compound, space group, theory, result
aluminum molybdenum fluoride (Al2MoF9), "P-3m1, #164", r2SCAN+U, NN Al–F separation 1.79 Å; NN Mo–F separation 2.05 Å
cerium antimonide (CeSb), "Fm-3m, #225", r2SCAN+rVV10, NN Ce–Sb separation 3.23 Å
K-Pb compound K5Pb24, "I-43m, #217", r2SCAN, dNN(Pb–Pb) 3.15 Å; NN K–Pb separation 3.54 Å; dNN(K–K) 3.88 Å
Ca-Cr-Al compound CaCrAl11, "C2/m, #12", r2SCAN, dNN(Al–Al) 2.61 Å; NN Cr–Al separation 2.61 Å; NN Ca–Al separation 3.26 Å